When Ga2PtIr [P4/mmm] is calculated with r2SCAN, the distance to the convex hull is 103 meV atom⁻¹, the cohesion energy is 5.09 eV atom⁻¹, the density of states at the Fermi level is 0.25 per eV per atom, the bare electronic specific heat coefficient γ is 2.32 mJ/(mol K²), the volumetric mass density is 15.28 g cm⁻³ and the spin-orbit-corrected formation energy per atom is -0.442 eV atom⁻¹.

When AlGaP2 [I-42d] is calculated with r2SCAN, the vibrational contribution to the entropy at 50 K is 6.0 J/(mol K), the vibrational contribution to the entropy at 100 K is 23.2 J/(mol K), the vibrational contribution to the entropy at 200 K is 60.8 J/(mol K), the vibrational contribution to the entropy at 298 K is 91.6 J/(mol K), the vibrational contribution to the entropy at 600 K is 155.2 J/(mol K) and the vibrational contribution to the entropy at 1000 K is 204.8 J/(mol K).